crystal  space group  method  result
orthorhombic Y2In12Sn10PTe23  Imm2, no. 44  r²SCAN+rVV10  ρ 6.47 g/cm³; energy relative to the most stable decomposition products 62 meV atom⁻¹; energy of cohesion 3.27 eV/atom; total DOS at the Fermi energy 0.37 per eV per atom
cubic Mn2WGa  Fm-3m, no. 225  DFT (r2SCAN)  density of states at the Fermi level with spin-orbit coupling 0.41 per eV per atom